First-principles data

compound  space group  functional  result
Ra2H3Br  P-3m1  r2SCAN meta-GGA  cell volume (6 atoms) 144.8 Å³
B11 TiAu  -  GGA-PBEsol  cell volume 65.59 Å³; number of atoms in the cell 4